According to HSE06, double perovskite Sr$_2$AlTaO$_6$(100) surface (top layer AlTaO$_4$, then Sr$_2$O$_2$, from the bulk band edges) has a surface ionization energy of 6.98 eV. At the MS-PBEl level, Y$_2$ScN$_3$(010) surface [Immm, No. 71] (4.8 Å film) shows a surface ionization energy of 2.83 eV.